{"compound": "MgSiB", "space_group": "No. 160", "method": "r2SCAN meta-GGA", "ε2^inter(0.5 eV)": 0.00, "ε2^inter(0.75 eV)": 0.00, "ε2^inter(1 eV)": 0.03, "ε2^inter(1.25 eV)": 0.07, "ε2^inter(1.5 eV)": 1.5, "ε2^inter(2 eV)": 5.9}
{"compound": "Mn2EuO5", "space_group": "No. 55", "method": "r2SCAN+U", "ε2^inter(3 eV)": 4.2, "ε2^inter(5 eV)": 5.0}
{"compound": "SnGa2ZnBa", "space_group": "No. 44", "method": "r2SCAN meta-GGA", "ε2^inter(3 eV)": 17, "ε2^inter(5 eV)": 5.4}
{"compound": "Sc3RhO", "space_group": "I4/mcm", "method": "r2SCAN meta-GGA", "ε2^inter(0.5 eV)": 56, "ε2^inter(0.75 eV)": 30, "ε2^inter(1 eV)": 17, "ε2^inter(1.25 eV)": 13, "ε2^inter(1.5 eV)": 12, "ε2^inter(2 eV)": 10}
{"compound": "Zn9AuRu2", "space_group": "No. 123", "method": "r2SCAN meta-GGA", "ε2^inter(3 eV)": 13, "ε2^inter(5 eV)": 7.9}
{"compound": "Mg3Cu2", "space_group": "R-3", "method": "r2SCAN meta-GGA", "ε2^inter(3 eV)": 3.8, "ε2^inter(5 eV)": 2.0}
{"compound": "Ni3CuZn2", "space_group": "P4/mmm", "method": "r2SCAN meta-GGA", "ε2^inter(0.5 eV)": 50, "ε2^inter(0.75 eV)": 43, "ε2^inter(1 eV)": 39, "ε2^inter(1.25 eV)": 36, "ε2^inter(1.5 eV)": 25, "ε2^inter(2 eV)": 15}
{"compound": "Ir2Sm3Si2", "space_group": "No. 63", "method": "r2SCAN meta-GGA", "ε2^inter(3 eV)": 13, "ε2^inter(5 eV)": 8.5}
{"compound": "NiTi2Sb", "space_group": "No. 11", "method": "r2SCAN meta-GGA", "ε2^inter(3 eV)": 16, "ε2^inter(5 eV)": 9.1}
{"compound": "MnAu4Bi", "space_group": "P4/mmm", "method": "r2SCAN meta-GGA", "ε2^inter(3 eV)": 13, "ε2^inter(5 eV)": 6.7}
{"compound": "CaBaSi", "space_group": "No. 189", "method": "r2SCAN meta-GGA", "ε2^inter(0.5 eV)": 3.3, "ε2^inter(0.75 eV)": 3.4, "ε2^inter(1 eV)": 5.1, "ε2^inter(1.25 eV)": 12, "ε2^inter(1.5 eV)": 14, "ε2^inter(2 eV)": 19}
{"compound": "IrNi2", "space_group": "No. 164", "method": "r2SCAN meta-GGA", "ε2^inter(3 eV)": 13, "ε2^inter(5 eV)": 5.5}
{"compound": "YbAu3Ga7", "space_group": "R-3c", "method": "r2SCAN meta-GGA", "ε2^inter(3 eV)": 16, "ε2^inter(5 eV)": 5.6}
{"compound": "AuZr3P", "space_group": "No. 63", "method": "r2SCAN meta-GGA", "ε2^inter(0.5 eV)": 46, "ε2^inter(0.75 eV)": 40, "ε2^inter(1 eV)": 36, "ε2^inter(1.25 eV)": 34, "ε2^inter(1.5 eV)": 30, "ε2^inter(2 eV)": 16}
{"compound": "Zn3Ta3C", "space_group": "No. 227", "method": "r2SCAN meta-GGA", "ε2^inter(0.5 eV)": 70, "ε2^inter(0.75 eV)": 42, "ε2^inter(1 eV)": 43, "ε2^inter(1.25 eV)": 30, "ε2^inter(1.5 eV)": 23, "ε2^inter(2 eV)": 20}
{"compound": "AlAu2Mg8", "space_group": "No. 44", "method": "r2SCAN meta-GGA", "ε2^inter(0.5 eV)": 94, "ε2^inter(0.75 eV)": 39, "ε2^inter(1 eV)": 21, "ε2^inter(1.25 eV)": 21, "ε2^inter(1.5 eV)": 35, "ε2^inter(2 eV)": 31}